Computed values

[r²SCAN] Zn2Sn2AsP3 [C2]: √⟨u²⟩ per Cartesian component for Zn at 0 K = 0.047 angstrom, √⟨u²⟩ per Cartesian component for Sn at 0 K = 0.038 angstrom, √⟨u²⟩ per Cartesian component for As at 0 K = 0.041 angstrom, √⟨u²⟩ per Cartesian component for P at 0 K = 0.049 angstrom
[r²SCAN+rVV10] Rb4HgBi2 [R-3m]: √⟨u²⟩ per Cartesian component for Rb at 0 K = 0.063 angstrom, √⟨u²⟩ per Cartesian component for Hg at 0 K = 0.047 angstrom, √⟨u²⟩ per Cartesian component for Bi at 0 K = 0.046 angstrom
[r²SCAN] Mn3Pd5 [Cmmm]: √⟨u²⟩ per Cartesian component for Mn at 0 K = 0.044 angstrom, √⟨u²⟩ per Cartesian component for Pd at 0 K = 0.036 angstrom
[r²SCAN] NaBiF6 [R-3]: √⟨u²⟩ per Cartesian component for Na at 0 K = 0.070 angstrom, √⟨u²⟩ per Cartesian component for Bi at 0 K = 0.040 angstrom, √⟨u²⟩ per Cartesian component for F at 0 K = 0.077 angstrom
[r²SCAN] Pr3Si2O7Cl3 [P21]: √⟨u²⟩ per Cartesian component for Pr at 0 K = 0.034 angstrom, √⟨u²⟩ per Cartesian component for Si at 0 K = 0.041 angstrom, √⟨u²⟩ per Cartesian component for O at 0 K = 0.057 angstrom, √⟨u²⟩ per Cartesian component for Cl at 0 K = 0.056 angstrom
[r²SCAN+U] FeTaO4 [Pbcn]: √⟨u²⟩ per Cartesian component for Fe at 0 K = 0.040 angstrom, √⟨u²⟩ per Cartesian component for Ta at 0 K = 0.027 angstrom, √⟨u²⟩ per Cartesian component for O at 0 K = 0.053 angstrom
[r²SCAN] α-Zn3(BO3)(PO4): √⟨u²⟩ per Cartesian component for Zn at 0 K = 0.044 angstrom, √⟨u²⟩ per Cartesian component for B at 0 K = 0.053 angstrom, √⟨u²⟩ per Cartesian component for P at 0 K = 0.040 angstrom, √⟨u²⟩ per Cartesian component for O at 0 K = 0.058 angstrom
[r²SCAN] NaSr3BiO6 [R-3c]: √⟨u²⟩ per Cartesian component for Na at 0 K = 0.063 angstrom, √⟨u²⟩ per Cartesian component for Sr at 0 K = 0.040 angstrom, √⟨u²⟩ per Cartesian component for Bi at 0 K = 0.026 angstrom, √⟨u²⟩ per Cartesian component for O at 0 K = 0.061 angstrom
[r²SCAN] Rb2TcF6 [P-3m1]: √⟨u²⟩ per Cartesian component for Rb at 0 K = 0.052 angstrom, √⟨u²⟩ per Cartesian component for Tc at 0 K = 0.039 angstrom, √⟨u²⟩ per Cartesian component for F at 0 K = 0.071 angstrom
[r²SCAN+rVV10] Mg3HgSe4 [P-43m]: √⟨u²⟩ per Cartesian component for Mg at 0 K = 0.062 angstrom, √⟨u²⟩ per Cartesian component for Hg at 0 K = 0.046 angstrom, √⟨u²⟩ per Cartesian component for Se at 0 K = 0.047 angstrom